crystal  space group  system  method  remark  result
Li4CuWO6  C2, No. 5  -  r2SCAN+U  -  Bader partial charge averaged over Li sites 0.90 e; Bader partial charge averaged over Cu sites 1.21 e; Bader partial charge averaged over W sites 3.17 e; Bader partial charge averaged over O sites -1.33 e
Cs2LiPuAt6  Fm-3m, No. 225  -  r2SCAN+rVV10  -  asymmetry parameter of the electric field gradient at At 0.04
Ca2NiAgN  P4/mmm, No. 123  -  DFT-r2SCAN  -  reflectance at a wavelength of 450 nm 45 %; reflectance at a wavelength of 550 nm 48 %; reflectance at a wavelength of 633 nm 52 %; reflectance at a wavelength of 650 nm 52 %
Pt5PdSe12  C2/m  Br substituting for Se (site 4 of 4), 1 in 24  r2SCAN+D3(BJ)  -  unit-cell parameter a 6.417 Å; lattice constant b 11.13 Å; unit-cell parameter c 11.20 Å; average distance from the dopant site to its 3 nearest neighbors 2.709 Å; relative change in volume per atom 0.483 %
Sr2Mg3Rh2  C2/m, No. 12  -  DFT-r2SCAN  -  strontium electric field gradient (Vzz) -6.66 ×10²¹ V/m²; asymmetry parameter of the electric field gradient at Sr 0.63; unsigned quadrupole coupling constant (QCC) of Sr 49.1 MHz; Sr NQR frequency ν_NQR (highest line) 7.92 MHz; rhodium electric field gradient (Vzz) -5.16 ×10²¹ V/m²; asymmetry parameter of the electric field gradient at Rh 0.77
LaSiBO5 stillwellite  P31, No. 144  Mg-for-La substitution (MgLa)  r2SCAN with HSE06 band edges  further charges may be stable  number of unpaired spins in charge state 0 1; number of unpaired spins in charge state -1 0.00
Pbam Ru5Si3(010) on I4/mmm Gd2BiO2(001)  -  -  r2SCAN+rVV10  -  separation work 3.04 J/m2; d_min (film–substrate) 3.07 Å; ΔΦ (Ru5Si3 relative to Gd2BiO2) 0.74 eV
Mn2ZrWO8  Cmmm, No. 65  -  r2SCAN+U  -  manganese electric field gradient (Vzz) 4.94 ×10²¹ V/m²; asymmetry parameter of the electric field gradient at Mn 0.58; unsigned quadrupole coupling constant (QCC) of Mn 39.4 MHz; Mn NQR frequency ν_NQR (highest line) 11.2 MHz; zirconium electric field gradient (Vzz) 7.49 ×10²¹ V/m²; asymmetry parameter of the electric field gradient at Zr 0.03
Ba2IrO4  I4/mmm  -0.5% uniaxial strain along [110]  DFT-PBEsol  without LO-TO splitting  top zone-centre optical mode 599 cm⁻¹
half-Heusler TiPtGe  -  mobile electrons  r2SCAN + SOC  The undoped crystal's own electrons and holes change the coefficient by 10 μV/K or more up to 10¹⁹ per cm³ at 900 K, and the second set's often at heavier doping and lower temperature too. Those values hang on the gap, and on giving electrons and holes the same relaxation time  peak τ-scaled power factor σS²/τ at 300 K 11 ×10¹⁰ W/(m K² s); peak τ-scaled power factor σS²/τ at 600 K 43 ×10¹⁰ W/(m K² s); peak τ-scaled power factor σS²/τ at 900 K 74 ×10¹⁰ W/(m K² s)
YTaCo4B4  P4/mmm, No. 123  neutral B-site vacancy (VB) (4-fold site), 40-atom cell, from the pure elements  DFT-HSE06  doubtful: it includes the strain energy of another functional's geometry  defect formation enthalpy ΔHf 2.74 eV
TaRu3Ge2  P4/mmm, No. 123  +1.6% uniaxial strain along [001]  DFT (LDA)  -  N(E) within ~0.2 eV of EF 0.602 states/eV per atom